Computed values

| crystal | space group | theory | result |
|---|---|---|---|
| monoclinic Y2LaCaSb4 | No. 10 | r²SCAN+rVV10 | Bader partial charge averaged over Ca sites 1.42 e; Bader partial charge averaged over La sites 1.59 e; Bader partial charge averaged over Y sites 1.73 e; Bader partial charge averaged over Sb sites -1.62 e |
| tetragonal TlRb4Cl5 | No. 87 | r²SCAN+rVV10 | Bader partial charge averaged over Rb sites 0.85 e; Bader partial charge averaged over Tl sites 0.72 e; Bader partial charge averaged over Cl sites -0.82 e |
| tetragonal In5NaSe8 | No. 111 | r²SCAN+rVV10 | Bader partial charge averaged over Na sites 0.84 e; Bader partial charge averaged over In sites 1.12 e; Bader partial charge averaged over Se sites -0.81 e |
| orthorhombic CrK2Cl3F | No. 71 | r²SCAN+U | Bader partial charge averaged over K sites 0.86 e; Bader partial charge averaged over Cr sites 1.51 e; Bader partial charge averaged over Cl sites -0.81 e; Bader partial charge averaged over F sites -0.81 e |